Simulation summary

| Formula | Symmetry | Method | Result |
|---|---|---|---|
| Ni3PtGeSi3 | Pm | DFT (r2SCAN) | conventional cell volume 104.6 Å³; number of formula units Z 1 |
| Na2AgCu3O6 | C2/m | r2SCAN+U | unit cell volume (24 atoms) 278.2 Å³ |
| K2SnS3 | P-1 | DFT (r2SCAN) | unit cell volume (12 atoms) 362.3 Å³ |
| BaAg2SnTe2SSe | P1 | DFT-PBEsol | unit cell volume 232.7 Å³; number of formula units Z 1; volume per atom 29.09 Å³ |